Calculated properties

* FePtPd<sub>3</sub>Ir<sub>3</sub> (Pmm2), moments aligned ↑↑↓: PBEsol+SOC net magnetization 0.14 Bohr magnetons per atom
* Ba₂LaRuO₆ (P-1, #2): AM05 (remark: not the ground state) net magnetization 0.30 Bohr magnetons per atom
* Be<sub>4</sub>As<sub>2</sub>S (P-4m2): r2SCAN+rVV10 net magnetization 0.00 Bohr magnetons per atom
* K<sub>7</sub>WMo<sub>7</sub>O<sub>24</sub> (R3m): r2SCAN net magnetization 0.00 Bohr magnetons per atom
* NiSnTeO6 (P-31c): r2SCAN+U net magnetization 0.00 Bohr magnetons per atom
* Rb<sub>2</sub>ReO<sub>2</sub>F<sub>4</sub> (Cmc2<sub>1</sub>): r2SCAN net magnetization 0.00 Bohr magnetons per atom
* ZrTaFe<sub>2</sub> (Fm-3m): r2SCAN net magnetization 0.00 Bohr magnetons per atom
* FrGdTe<sub>4</sub> (P4/nbm): r2SCAN+rVV10 net magnetization 0.00 Bohr magnetons per atom
* UMoO₅ (Pcca, #54): r2SCAN+U net magnetization 0.00 Bohr magnetons per atom
* Sr6PtBi2 (P-62m): r2SCAN+rVV10 net magnetization 0.10 Bohr magnetons per atom
* GeMn2F6 (P-31m): PBEsol net magnetization 1.11 Bohr magnetons per atom
* RbNpF<sub>5</sub> (C2/c): r2SCAN+U net magnetization 0.00 Bohr magnetons per atom
* WAl (P4/nmm): r2SCAN net magnetization 0.00 Bohr magnetons per atom
* FeCo<sub>15</sub>Ni<sub>4</sub> (P4/mmm): r2SCAN net magnetization 1.68 Bohr magnetons per atom
* Mg<sub>4</sub>Co (C2/c), (001) facet, 3.9 Å thick film: PBEsol net magnetization 0.20 Bohr magnetons per atom
* MnPd<sub>2</sub>Cu (I4/mmm): r2SCAN net magnetization 0.00 Bohr magnetons per atom